Computed values

Within PBEsol, quasi-harmonic to first order, at constant pressure, with the electrons' part, if any, Cu2Si3P5 in C2, No. 5 is found to have a heat capacity at constant pressure at 300 K by PBEsol of 212 J/(mol K).
Within DFT (PBEsol), α-Zr in P63/mmc, No. 194 (at 4.5 GPa) is found to have a lowest optical phonon at the zone centre (negative if imaginary) of 60.39 cm⁻¹, a mean linear thermal expansion coefficient at 300 K of 3.664 10⁻⁶/K, a mean Grüneisen parameter at 300 K of 0.643, a heat capacity at constant pressure at 300 K of 24.85 J/(mol K) and an entropy at 298.15 K of 40.12 J/(mol K). In experiments on Zr (P63/mmc) at ambient pressure, the Grüneisen parameter is 1.09, the heat capacity is 26.4 J/(mol K) (273 to 373 K, mean over 0-100 C) and the standard entropy is 9.2 cal/(mol K) (298 K). In experiments on Zr (α (hexagonal), P63/mmc) at ambient pressure, the linear thermal expansion coefficient is 5.8 10⁻⁶/K.
Na3VO4 in R3c was studied in PBEsol, harmonic, where its ratio of the lowest phonon gap's upper edge to its lower (1 if there is no gap) by PBEsol equals 1.2, its zero-point energy by PBEsol equals 60.3 meV per atom, its vibrational entropy at 298 K by PBEsol equals 190.4 J/(mol K) and its harmonic heat capacity at 298 K by PBEsol equals 158.4 J/(mol K). When Na3VO4 (hexagonal) is measured, the standard entropy is 190.1 J/(mol K) (298 K). When Na3VO4 (phase not stated) is measured, the heat capacity is 164.85 J/(mol K) (298 K).
Within PET-OMAD-S (machine-learned potential), fluorite CaF2 (at 4 GPa) is found to have a lowest optical phonon at the zone centre (negative if imaginary) of 281.2 cm⁻¹, a mean linear thermal expansion coefficient at 300 K of 14.84 10⁻⁶/K, a mean Grüneisen parameter at 300 K of 1.686, a heat capacity at constant pressure at 300 K of 66.03 J/(mol K) and an entropy at 298.15 K of 64.83 J/(mol K). When CaF2 (Fm-3m) at ambient pressure is measured, the linear thermal expansion coefficient is 18.9 10⁻⁶/K (300 K), the Grüneisen parameter is 1.74 (from thermal expansion, bulk modulus and specific heat, thermoelastic data) and the heat capacity is 67.03 J/(mol K). When CaF2 (fluorite, Fm-3m) at ambient pressure is measured, the standard entropy is 68.87 J/(mol K) (298.15 K).
Within PET-OMAD-S (machine-learned potential), ordered Rb0.75K0.25Br in Pm-3m, No. 221 is found to have a mean linear thermal expansion coefficient at 300 K of 43.32 10⁻⁶/K, a mean Grüneisen parameter at 300 K of 1.745, a heat capacity at constant pressure at 300 K of 52.72 J/(mol K) and an entropy at 298.15 K of 106.74 J/(mol K).
Within DFT (PBEsol), GaBP2 in P-4m2 is found to have a mean linear thermal expansion coefficient at 300 K of 4.312 10⁻⁶/K, a mean Grüneisen parameter at 300 K of 0.739, a heat capacity at constant pressure at 300 K of 76.64 J/(mol K) and an entropy at 298.15 K of 73.24 J/(mol K).
ordered KBr0.75Cl0.25 in Pm-3m, No. 221 was studied in PET-OMAD-S (machine-learned potential), where its mean linear thermal expansion coefficient at 300 K equals 42.38 10⁻⁶/K, its mean Grüneisen parameter at 300 K equals 1.682, its heat capacity at constant pressure at 300 K equals 52.16 J/(mol K) and its entropy at 298.15 K equals 95.06 J/(mol K).
Within PBEsol, harmonic, Hf2Zr3Au3B in P63/mcm, No. 193 is found to have a ratio of the lowest phonon gap's upper edge to its lower (1 if there is no gap) by PBEsol of 2.31, a zero-point energy by PBEsol of 29.7 meV per atom, a vibrational entropy at 298 K by PBEsol of 342.9 J/(mol K) and a harmonic heat capacity at 298 K by PBEsol of 208.8 J/(mol K).
sphalerite ZnSe (at 3 GPa) was studied in DFT (PBE), where its mean linear thermal expansion coefficient at 300 K equals 5.935 10⁻⁶/K, its mean Grüneisen parameter at 300 K equals 0.719, its heat capacity at constant pressure at 300 K equals 47.40 J/(mol K) and its entropy at 298.15 K equals 72.60 J/(mol K). Measurements on ZnSe (F-43m) at ambient pressure find a linear thermal expansion coefficient of 7.8 10⁻⁶/K (polycrystal, CVD) and a standard entropy of 72.12 J/(mol K) (298 K, from fit to measured heat capacities, calorimetry). Measurements on ZnSe (sphalerite, F-43m) at ambient pressure find a heat capacity of 49 J/(mol K). Measurements on ZnSe (zincblende, F-43m) at ambient pressure find a Grüneisen parameter of 0 (low-temperature limit, from thermal expansion).
L12 TbTl3 was studied in PBEsol, quasi-harmonic to first order, at constant pressure, with the electrons' part, if any, where its heat capacity at constant pressure at 300 K by PBEsol equals 104.0 J/(mol K).
Th4Os3 in I-43d, No. 220 was studied in PBEsol, quasi-harmonic to first order, at constant pressure, with the electrons' part, if any, where its heat capacity at constant pressure at 300 K by PBEsol equals 176.4 J/(mol K).
ZnO in F-43m was studied in PET-OMAD-S (machine-learned potential), where its mean linear thermal expansion coefficient at 300 K equals 3.527 10⁻⁶/K, its mean Grüneisen parameter at 300 K equals 0.533, its heat capacity at constant pressure at 300 K equals 40.44 J/(mol K) and its entropy at 298.15 K equals 45.62 J/(mol K). Measurements on ZnO (P63mc) find a linear thermal expansion coefficient of 3 10⁻⁶/K (ceramic, 298 K, 0.5% porosity), a Grüneisen parameter of 0.66 (298 K) and a standard entropy of 43.64 J/(mol K) (single crystal, 298.15 K, calorimetry). Measurements on ZnO (wurtzite, P63mc) find a heat capacity of 40.2 J/(mol K) (298 K).
RbNaSiO3 in Pc, No. 7 was studied in a learned potential, harmonic, at constant volume, on a structure that the potential relaxed and DFT didn't, where its harmonic heat capacity at 298 K by a learned potential equals 111.0 J/(mol K).
Nd2Zr2O7 in Fd-3m (element: Nd) was studied in r2SCAN, harmonic, where its ratio of the lowest phonon gap's upper edge to its lower (1 if there is no gap) by r2SCAN equals 1.02, its zero-point energy by r2SCAN equals 59.2 meV per atom, its vibrational entropy at 298 K by r2SCAN equals 245 J/(mol K), its mean frequency of Nd's vibrations by r2SCAN equals 119 cm⁻¹, its mean force constant of Nd by r2SCAN equals 179 N/m and its root-mean-square displacement of Nd along one axis at 0 K by r2SCAN equals 0.0363 Å.
In2NP in P3m1, No. 156 was studied in PET-OMAD-S (machine-learned potential), where its entropy at 298.15 K equals 113.20 J/(mol K).
Al3Pt in Pm-3n was studied in DFT (PBEsol), where its lowest optical phonon at the zone centre (negative if imaginary) equals 88.63 cm⁻¹, its mean linear thermal expansion coefficient at 300 K equals 20.66 10⁻⁶/K, its mean Grüneisen parameter at 300 K equals 3.365, its heat capacity at constant pressure at 300 K equals 97.56 J/(mol K) and its entropy at 298.15 K equals 137.24 J/(mol K).